Simulation summary

Pd<sub>4</sub>Ca<sub>3</sub>Ba<sub>2</sub> (P2<sub>1</sub>/c); r²SCAN; ΔE<sub>f</sub>: -0.61 eV/atom
KScH2As2O8 (C2/c); r²SCAN; zz component of the As electric-field-gradient tensor in its principal axis system: 6.25 ×10²¹ V/m²; arsenic electric field gradient (EFG) asymmetry parameter: 0.16; magnitude of the As quadrupole coupling constant: 47.0 MHz; maximum arsenic nuclear quadrupole resonance (NQR) frequency: 23.6 MHz
SrLa4ON4 (I4/m); r²SCAN+SOC (remark: The undoped crystal's own electrons and holes change the coefficient by 10 μV/K or more up to 10¹⁸ per cm³ at 600 K and up to 10¹⁹ at 900 K, and the second set's often at heavier doping and lower temperature too. Those values, of which some even have their sign reversed, hang on the gap, and on giving electrons and holes the same relaxation time. r2SCAN usually makes a gap too narrow. HSE06 gives these bands a gap of 1.31 eV); Seebeck coefficient at zero doping and T = 600 K: -277 μV K⁻¹; Seebeck coefficient at zero doping and T = 900 K: -218 μV K⁻¹
Fe<sub>2</sub>CaO<sub>4</sub> (Pnma); r²SCAN+U+rVV10; average volume per atom: 10.6 Å³ per atom
Cd<sub>4</sub>Te<sub>3</sub>Se (Pmm2), V<sub>Te</sub>, site 1c at 0.5 0 0.26, in the growth that favours it most; r²SCAN+rVV10 with HSE06 band edges (remark: further charges may be stable); E<sub>f</sub>(q = +2, E<sub>F</sub> = E<sub>VBM</sub>): 0.10 eV; E<sub>f</sub>(q = +1, E<sub>F</sub> = E<sub>VBM</sub>): 1.35 eV; E<sub>f</sub>(q = 0, E<sub>F</sub> = E<sub>VBM</sub>): 1.62 eV
MgSO4·H2O (C2/c), C on O's site, site 8f at 0.03 0.3 0.1; r²SCAN with HSE06 band edges; E<sub>ZPL</sub> (electron capture, initial charge 0): 3.91 eV; lattice relaxation energy for electron capture by the 0 charge state: 2.84 eV
Sn(100)/SrHfO<sub>3</sub>(001) interface; r²SCAN+rVV10; interface distance d<sub>int</sub>: 2.09 Å
ZnSe(110) (F-43m)/CuGaSe<sub>2</sub>(110) (I-42d) heterostructure; r²SCAN+rVV10; VBM of ZnSe relative to CuGaSe<sub>2</sub>: -0.95 eV [experiment: the interface of ZnSe with CuGaSe2 (chalcopyrite): valence band offset = 0.6 eV (in size, XPS)]
AlGaCu<sub>2</sub>Te<sub>4</sub> (I-4), Co<sub>Cu</sub>, site 2c at 0 0.5 0.25, in the growth that favours it most; r²SCAN+rVV10 with HSE06 band edges; defect formation energy with E<sub>F</sub> halfway between the VBM and CBM: 0.61 eV
Pd<sub>12</sub>Y<sub>4</sub>Si (Im-3m); r²SCAN; ΔE<sub>f</sub>: -0.94 eV/atom
Ge<sub>5</sub>Si<sub>11</sub> (P1), P<sub>Ge</sub>, site 1a at 0.0 0.87 0.37; HSE06 (remark: further charges may be stable); trap level E<sub>t</sub> − E<sub>v</sub> (0/+1): 1.05 eV; trap depth E<sub>c</sub> − E<sub>t</sub> (0/+1): 0.02 eV
Fe<sub>3</sub>Ta<sub>2</sub>La (P4/mmm); r²SCAN; Fermi-level density of states g(E<sub>F</sub>) in the presence of SOC: 0.69 per eV per atom; E<sub>coh</sub> with spin-orbit coupling: 5.31 eV/atom
RhLa<sub>2</sub>CaO<sub>6</sub> (R-3), -2.25% biaxial strain in the (0001) plane; PBEsol; net spin moment: 0.10 Bohr magnetons per atom
Ru2TiSi (Fm-3m); r²SCAN+SOC (remark: The undoped crystal's own electrons and holes change the coefficient by 10 μV/K or more up to 10¹⁹ per cm³ at 300 K, up to 10¹⁹ at 600 K and up to 10²⁰ at 900 K, and the second set's often at heavier doping and lower temperature too. Those values hang on the gap, and on giving electrons and holes the same relaxation time. HSE06 gives these bands a gap of 0.71 eV); carrier concentration n = p in the undoped material at room temperature: 2.5e+18 cm⁻³; carrier concentration n = p in the undoped material at 600 K: 1.6e+19 cm⁻³; carrier concentration n = p in the undoped material at 900 K: 4e+19 cm⁻³
2D heterostructure MgI<sub>2</sub>/WSSe; HSE06 with r²SCAN's spin-orbit shift; calculated bandgap of WSSe: 1.90 eV; calculated bandgap of MgI<sub>2</sub>: 4.25 eV
GaAuMg<sub>4</sub> (I422); HSE06; electronic density of states near the Fermi level (within about 0.2 eV): 0.278 states/eV per atom
RbBrCl<sub>3</sub> (P1); r²SCAN+rVV10; calculated band gap E<sub>g</sub>: 2.56 eV
tetragonal TlSe, at 300 K; r²SCAN+rVV10; median group velocity of heat-carrying phonons along the direction of highest thermal conductivity: 1.2 km/s; κ-weighted median phonon lifetime for transport along the most conductive direction: 2.6 ps
Pd4Pt4Au (I4/mmm); r²SCAN; minimum Pt–Pt interatomic distance: 2.75 Å; minimum Pd–Pt interatomic distance: 2.76 Å; minimum Pd–Au interatomic distance: 2.79 Å
BiLaK<sub>2</sub>S<sub>4</sub> (P2/m); r²SCAN shifted to the HSE06 gap+SOC; refractive index n (λ → ∞): 2.48; electronic dielectric constant: 6.15; index of refraction n for 589 nm light: 2.76; static electronic birefringence: 0.227; optical anisotropy Δn (589 nm): 0.357; photon energy at which the direct absorption coefficient reaches 1 μm⁻¹: 2.46 eV
Ag<sub>2</sub>AuPd<sub>5</sub> (P2/m); r²SCAN; min. optical phonon freq. at Γ (imag. as negative): 55.87 cm-1
RuZnLaSrO<sub>6</sub> (Pc); r²SCAN and HSE06; frequency of the most intense IR-active phonon: 546 cm-1; IR intensity of the most intense mode: 1386 km/mol; total IR intensity: 10894 km/mol; wavenumber of the highest-lying longitudinal polar phonon: 714 cm-1
PbI<sub>2</sub>(0001) (P6<sub>3</sub>mc) [4H polytype] with a GaP(111)A (F-43m) overlayer, fit 2; r²SCAN+rVV10; shortest nearest-neighbor distance across the interface: 2.59 Å
CdSr<sub>2</sub>O<sub>3</sub> (Imm2), +1.6% biaxial strain in the (001) plane; SevenNet-l3i5 (machine-learned potential); min. optical phonon freq. at Γ (imag. as negative): 87.04 cm-1